{"formula": "Re2OBr8", "sg": "P-1", "xc": "r²SCAN+rVV10", "plasma frequency [eV]": 0.25, "rms Fermi velocity [×10⁵ m/s]": 0.72, "resistivity times mean free path [×10⁻¹⁶ Ω m²]": 638, "lowest plasma frequency [eV]": 0.17, "highest plasma frequency [eV]": 0.34, "resistivity times mean free path along best axis [×10⁻¹⁶ Ω m²]": 379}
{"formula": "Ba3Ca2Au4", "sg": "C2/m", "xc": "DFT (r2SCAN)", "plasma frequency [eV]": 2.32, "rms Fermi velocity [×10⁵ m/s]": 2.72, "resistivity times mean free path [×10⁻¹⁶ Ω m²]": 28.8, "lowest plasma frequency [eV]": 2.03, "highest plasma frequency [eV]": 2.50, "resistivity times mean free path along best axis [×10⁻¹⁶ Ω m²]": 24.9}
{"formula": "V4GaSiN2", "sg": "P-6m2", "xc": "DFT (r2SCAN)", "plasma frequency [eV]": 2.86, "rms Fermi velocity [×10⁵ m/s]": 2.21, "resistivity times mean free path [×10⁻¹⁶ Ω m²]": 14.7, "lowest plasma frequency [eV]": 1.49, "highest plasma frequency [eV]": 3.35, "resistivity times mean free path along best axis [×10⁻¹⁶ Ω m²]": 11.2}
{"formula": "ZrTi4N", "sg": "C2/c", "xc": "DFT (r2SCAN)", "plasma frequency [eV]": 1.71, "rms Fermi velocity [×10⁵ m/s]": 1.76, "resistivity times mean free path [×10⁻¹⁶ Ω m²]": 33.0, "lowest plasma frequency [eV]": 1.44, "highest plasma frequency [eV]": 2.12, "resistivity times mean free path along best axis [×10⁻¹⁶ Ω m²]": 23.9}
{"formula": "Fe4Pt5Cu", "sg": "P4/mmm", "xc": "DFT (r2SCAN)", "plasma frequency [eV]": 6.53, "rms Fermi velocity [×10⁵ m/s]": 6.16, "resistivity times mean free path [×10⁻¹⁶ Ω m²]": 8.46, "lowest plasma frequency [eV]": 5.58, "highest plasma frequency [eV]": 6.96, "resistivity times mean free path along best axis [×10⁻¹⁶ Ω m²]": 6.85}
{"formula": "Nb6AlSn", "sg": "Pm-3", "xc": "DFT (r2SCAN)", "plasma frequency [eV]": 3.74, "rms Fermi velocity [×10⁵ m/s]": 2.68, "resistivity times mean free path [×10⁻¹⁶ Ω m²]": 11.0, "spin polarisation of current [%]": -3}
{"formula": "PbTa3S6", "sg": "P63/mcm", "xc": "DFT (r2SCAN)", "plasma frequency [eV]": 2.28, "rms Fermi velocity [×10⁵ m/s]": 4.08, "resistivity times mean free path [×10⁻¹⁶ Ω m²]": 38.6, "lowest plasma frequency [eV]": 0.60, "highest plasma frequency [eV]": 2.76, "resistivity times mean free path along best axis [×10⁻¹⁶ Ω m²]": 26.4}
{"formula": "Nb12InAl3", "sg": "Pmmm", "xc": "DFT (r2SCAN)", "plasma frequency [eV]": 3.11, "rms Fermi velocity [×10⁵ m/s]": 2.21, "resistivity times mean free path [×10⁻¹⁶ Ω m²]": 12.6, "lowest plasma frequency [eV]": 3.06, "highest plasma frequency [eV]": 3.17, "resistivity times mean free path along best axis [×10⁻¹⁶ Ω m²]": 12.1}
{"formula": "YInAl2", "sg": "P4/mmm", "xc": "DFT (r2SCAN)", "plasma frequency [eV]": 5.95, "rms Fermi velocity [×10⁵ m/s]": 9.32, "resistivity times mean free path [×10⁻¹⁶ Ω m²]": 14.0, "lowest plasma frequency [eV]": 5.71, "highest plasma frequency [eV]": 6.40, "resistivity times mean free path along best axis [×10⁻¹⁶ Ω m²]": 11.8}
{"formula": "Ca5Ga2Al3Sn", "sg": "P-6m2", "xc": "DFT (r2SCAN)", "plasma frequency [eV]": 2.45, "rms Fermi velocity [×10⁵ m/s]": 3.91, "resistivity times mean free path [×10⁻¹⁶ Ω m²]": 34.9, "lowest plasma frequency [eV]": 2.37, "highest plasma frequency [eV]": 2.49, "resistivity times mean free path along best axis [×10⁻¹⁶ Ω m²]": 32.6}
{"formula": "Pd14CuGe", "sg": "Amm2", "xc": "DFT (r2SCAN)", "plasma frequency [eV]": 3.35, "rms Fermi velocity [×10⁵ m/s]": 2.36, "resistivity times mean free path [×10⁻¹⁶ Ω m²]": 12.3, "lowest plasma frequency [eV]": 2.58, "highest plasma frequency [eV]": 3.89, "resistivity times mean free path along best axis [×10⁻¹⁶ Ω m²]": 9.15}
{"formula": "Sc2Au4Zn5", "sg": "Fmmm", "xc": "DFT (r2SCAN)", "plasma frequency [eV]": 2.64, "rms Fermi velocity [×10⁵ m/s]": 4.01, "resistivity times mean free path [×10⁻¹⁶ Ω m²]": 30.5, "lowest plasma frequency [eV]": 2.57, "highest plasma frequency [eV]": 2.68, "resistivity times mean free path along best axis [×10⁻¹⁶ Ω m²]": 28.3}
{"formula": "ScIn2Se4", "sg": "R-3m", "xc": "r²SCAN+rVV10", "plasma frequency [eV]": 2.35, "rms Fermi velocity [×10⁵ m/s]": 3.30, "resistivity times mean free path [×10⁻¹⁶ Ω m²]": 31.0, "lowest plasma frequency [eV]": 2.34, "highest plasma frequency [eV]": 2.35, "resistivity times mean free path along best axis [×10⁻¹⁶ Ω m²]": 29.1}